[r2SCAN meta-GGA] CuAg3Au4 (I4/mmm): field gradient Vzz (Cu) = -0.84 ×10²¹ V/m², field gradient's asymmetry (Cu) = 0.00, quadrupole coupling size (Cu) = 4.49 MHz, highest NQR line (Cu) = 2.24 MHz
[r2SCAN meta-GGA] CaNi4Ir (Cmmm): field gradient Vzz (Ca) = -1.92 ×10²¹ V/m², field gradient's asymmetry (Ca) = 0.96, quadrupole coupling size (Ca) = 1.89 MHz, highest NQR line (Ca) = 0.366 MHz